Calculated properties

monoclinic C2H4N4 (P2_1/c) | rVV10 | unit cell volume 413.5 Å³ | number of formula units Z 4
trigonal CO2 (P3_121) | LDA | unit cell volume (Z = 3) 62.84 Å³
LaAg3Au (Imm2) | PET-OMat-S (machine-learned potential) | conventional cell volume 223.0 Å³ | number of atoms in the cell 10
SnSi3 (Fmm2) | GFN1-xTB (tight binding) | cell volume (16 atoms) 407.2 Å³
monoclinic TiNiGe2Si2 (C2) | r²SCAN | unit cell volume 171.6 Å³ | number of formula units Z 2
trigonal Sc3CuRu2 (P-3m1) | PET-MAD-S 1.6 (machine-learned potential) | volume of the conventional unit cell (Z = 1) 98.26 Å³
rhombohedral ordered AlAs0.5P0.5 (R-3m) | GGA-PBEsol | volume of the conventional unit cell (hexagonal axes) 203.9 Å³ | number of atoms in the cell 12
LuAlO3 (R3c) | r²SCAN | conventional cell volume (hexagonal axes, 30 atoms) 300.2 Å³
tetragonal Pb4SnS5 (I4/mmm) | GGA-PBEsol | cell volume V (Z = 2) 505.5 Å³
orthorhombic HfSnGeS4 (Pnma) | r2SCAN+rVV10 | unit cell volume 629.2 Å³ | number of atoms in the cell 28
Hg2CrO4 (C2/c) | rev-vdW-DF2 | unit cell volume 465.2 Å³ | number of formula units Z 4 | volume per atom 16.61 Å³
tetragonal Zr2MoGa (P4/mmm) | r²SCAN | volume of the conventional unit cell (4 atoms) 74.44 Å³
orthorhombic Cs2RbI3 (Immm) | r²SCAN | cell volume V 676.0 Å³ | number of formula units Z 2 | volume per atom 56.33 Å³
tetragonal Ni6Zn2N (P4/mmm) | GGA-PBEsol | unit cell volume (9 atoms) 94.54 Å³ | volume per atom 10.50 Å³
triclinic Cd2SnSe2S2 (P1) | HSE | cell volume V 194.1 Å³ | number of atoms in the cell 7 | volume per atom 27.73 Å³
rhombohedral NaAgCl2 (R-3m) | r²SCAN | unit cell volume (hexagonal axes) 260.6 Å³ | number of formula units Z 3
orthorhombic Al4NP2As (Pmm2) | GGA-PBEsol | unit cell volume 142.5 Å³ | number of atoms in the cell 8
InAlO3 (Pnma) | r²SCAN | cell volume 195.7 Å³ | number of atoms in the cell 20
tetragonal MnPtI4 (P4_2/mcm) | r2SCAN+U+rVV10 | cell volume (Z = 2) 497.2 Å³
NiCo2Si6 (Immm) | GGA-PBEsol | cell volume 226.3 Å³ | number of atoms in the cell 18
orthorhombic LiNpO4 (Cmmm) | r²SCAN | cell volume 145.4 Å³ | number of formula units Z 2
MoSi2-type AlAu2 | EAM (force field) | unit cell volume 104.2 Å³ | number of formula units Z 2
rhombohedral BeCd6SeTe6 (R3m) | PET-OMat-S+D3(BJ) (machine-learned potential) | cell volume (hexagonal axes) 1348 Å³ | number of formula units Z 3 | volume per atom 32.10 Å³
tetragonal Pt2AgGa (P4/mmm) | PET-OMat-S (machine-learned potential) | volume of the conventional unit cell 63.21 Å³ | number of atoms in the cell 4 | volume per atom 15.80 Å³
tetragonal Pt4Cu (I4/mmm) | EAM (force field) | volume of the unit cell 141.7 Å³ | number of atoms in the cell 10
orthorhombic TiVGe4 (F222) | MACE-MPA-0 (machine-learned potential) | volume of the unit cell (24 atoms) 370.7 Å³
monoclinic Mn31SbO32 (Cm) | r2SCAN+U | cell volume 1435 Å³ | number of atoms in the cell 128
triclinic SnGeTe3S (P1) | PET-MAD-S 1.6+D3(BJ) (machine-learned potential) | unit cell volume 195.1 Å³ | number of formula units Z 1
monoclinic Hf2TeO6 (C2/c) | r2SCAN+rVV10 | unit cell volume (Z = 4) 448.9 Å³
Ag5Se (P-62m) | PET-OMat-S (machine-learned potential) | cell volume V 111.0 Å³ | number of formula units Z 1
triclinic Zn3CdHg2S6 (P1) | HSE | volume of the conventional unit cell 272.1 Å³ | number of atoms in the cell 12
cubic NiAlP (F-43m) | MACE-MPA-0 (machine-learned potential) | unit cell volume (Z = 4) 165.1 Å³ | volume per atom 13.75 Å³